Calculated properties

## hexagonal Nb3VTe8 (P-6m2)
r2SCAN+rVV10 results
energy of formation: -0.51 eV/atom

## tetragonal Y3Lu3Ru4In2 (I4/mmm)
SOGGA results
energy of formation: -0.40 eV/atom

## Ba2SmInSe5 (Cmc21)
revPBE+D3 results
energy of formation: -1.67 eV/atom

## orthorhombic TaCoSi (Pnma)
r2SCAN+rVV10 results
energy of formation: -0.69 eV/atom

## tetragonal CoNiPdPt (I-4m2)
r²SCAN results
energy of formation: -0.07 eV/atom

## tetragonal Sc3CoAu2 (P4/mmm)
r²SCAN results
energy of formation: -0.68 eV/atom

## orthorhombic InOsO4 (Pnc2)
r²SCAN results
energy of formation: -1.38 eV/atom

## tetragonal KCu2InF8 (I422)
r²SCAN results
energy of formation: -2.36 eV/atom

## hexagonal Hf6ZnSn2 (P-62m)
r²SCAN results
energy of formation: -0.33 eV/atom

## monoclinic ZnHgSSe (P2/m)
PET-OMAD-S (machine-learned potential) results
energy of formation: -0.23 eV/atom

## rhombohedral SrCu3Se3 (R-3)
r²SCAN results
energy of formation: -0.76 eV/atom

## orthorhombic Ba2La2CuAgO8 (Amm2)
mBEEF results
remark: doubtful: it includes the strain energy of another functional's geometry
energy of formation: -2.32 eV/atom

## monoclinic Sc4Nb2Ga3N3 (C2/c)
r²SCAN results
energy of formation: -1.24 eV/atom

## orthorhombic Au4AlGa (Pmc2_1)
rMS-RPBEl results
remark: doubtful: it includes the strain energy of another functional's geometry
energy of formation: -0.29 eV/atom

## CsV2SbO8 (P-3)
r²SCAN results
energy of formation: -2.27 eV/atom

## AcGaF6 (R-3m)
HSE06 results
energy of formation: -3.58 eV/atom

## monoclinic Na2Pb3Br8 (C2/m)
r2SCAN+rVV10 results
energy of formation: -1.24 eV/atom

## hexagonal LaRh3Be2 (P6/mmm)
r²SCAN results
energy of formation: -0.69 eV/atom

## tetragonal TiNb5Fe4Pd2 (I4/mmm)
LDA results
remark: doubtful: it includes the strain energy of another functional's geometry
energy of formation: -0.25 eV/atom

## Rb2NaAs (P63/mmc)
r²SCAN results
energy of formation: -0.47 eV/atom

## monoclinic Mg3Mo7O24 (P2_1)
r2SCAN+U results
energy of formation: -2.11 eV/atom

## Zn2OS (P21)
r2SCAN+rVV10 results
energy of formation: -1.27 eV/atom

## Cu2MnI4 (I-42m)
HSE06 results
energy of formation: -0.68 eV/atom

## Rb2NaCdF6 (Fm-3m)
r²SCAN results
energy of formation: -2.56 eV/atom